We ran HSE03 on Sn2Ge4SiC in Fmm2, #42 and found that its frequency of the lowest Γ-point optical mode (negative values denote imaginary frequencies) is 82.39 1/cm.